First-principles data

Crystal, Space group, Case, Functional, Remark, Result
4H-ZnS, -, "In atom occupying a Zn lattice site, site 2a at 0 0 0", DD-RSH-CAM, further charges may be stable, transition level above valence band (+1/-1) 3.69 eV; transition level below conduction band (+1/-1) 0.44 eV
MgIn₃Sb₃Te, R3m, -, r²SCAN+rVV10, -, bulk modulus 41 GPa